- LaBiO$_2$Te (P2$_1$/m): WC (remark: doubtful: it includes the strain energy of another functional's geometry) formation energy -1.9 eV per atom
- Ag₂ZnGeS₂Te₂ (Fmm2): DFT-HSE06 formation energy -0.3 eV per atom
- Ni$_4$Pd$_{11}$CdSe$_2$ (P4/mmm): DFT-r2SCAN formation energy -0.1 eV per atom
- Bi$_3$Ge$_5$PoO$_{15}$(BO$_3$) (P1): r2SCANh formation energy -1.6 eV per atom
- TbCoH$_4$ (Cmcm): DFT-r2SCAN formation energy -0.5 eV per atom
- HfZrSi$_2$Se$_8$ (I$\bar{4}$): DFT-r2SCAN formation energy -0.8 eV per atom
- NaLi$_2$IrH$_6$ (P$\bar{3}$m1): DFT-r2SCAN formation energy -0.5 eV per atom
- TiVWMo$_3$ (P2$_1$/m): DFT-r2SCAN formation energy -0.1 eV per atom